SrLaCu2Sb2 (P-3m1) was studied in r2SCAN+rVV10, where its ħω_p equals 2.43 eV, its root mean square (RMS) electron velocity on the Fermi surface equals 3.82 ×10⁵ m/s, its electrical resistivity times electron MFP equals 33.6 ×10⁻¹⁶ Ω m², its plasma frequency along the direction where it is lowest equals 1.00 eV, its Drude plasma energy (maximum over directions) equals 2.89 eV and its product of resistivity and electron mean free path along the most favourable axis equals 24.2 ×10⁻¹⁶ Ω m².

Nb10Ge6B (P-31m, #162) was studied in DFT (r2SCAN), where its intensity reflection coefficient at 450 nm equals 48 %, its intensity reflection coefficient at 550 nm equals 50 %, its intensity reflection coefficient at 633 nm equals 57 % and its intensity reflection coefficient at 650 nm equals 58 %.